Computed values

HSE06 hybrid DFT gives the point defect Cu_i in amorphous O66.67Si33.33 (remark: this method missed its lab check; a learned potential made the glass; HSE06 spreads holes too much in silica; often inside a band) a standard deviation over sites of the vertical level above valence band (charge +1 to +2) of 0.08 eV.
HSE06 hybrid DFT gives the point defect Ge_La in amorphous La40O60 (remark: this method missed its lab check; a learned potential made the glass) a standard deviation over sites of the vertical level above valence band (charge 0 to +1) of 0.74 eV, a standard deviation over sites of the vertical level above valence band (charge 0 to -1) of 0.44 eV and a standard deviation over sites of the vertical level above valence band (charge -1 to 0) of 0.39 eV.